Simulation summary

| formula | space group | theory | result |
|---|---|---|---|
| C2CoY | Amm2, #38 | GGA-PBEsol | unit cell volume (Z = 2) 93.29 Å³ |
| KBrF6 | R-3m | GGA-PBEsol | volume of the unit cell (hexagonal axes, 24 atoms) 395.8 Å³ |
| CoIn4Ni8 | C2/m, #12 | MACE-MPA-0 (machine-learned potential) | unit cell volume 356.9 Å³; number of atoms in the cell 26 |
| Sc2NiZn | Amm2 | SevenNet-l3i5 (machine-learned potential) | volume of the unit cell 148.1 Å³; number of atoms in the cell 8; volume per atom 18.52 Å³ |
| AgAsClCo | R3m, #160 | GGA-PBEsol | conventional cell volume (hexagonal axes) 203.1 Å³; number of formula units Z 3 |
| C3Zr4 | R-3m, #166 | r²SCAN+rVV10 | cell volume (hexagonal axes, Z = 3) 312.2 Å³; volume per atom 14.87 Å³ |
| AuInSTe | R3m, #160 | GGA-PBEsol | volume of the unit cell (hexagonal axes) 342.6 Å³; number of atoms in the cell 12 |
| beta-BrHfN | R-3m, #166 | HSEsol | conventional cell volume (hexagonal axes, 18 atoms) 338.6 Å³ |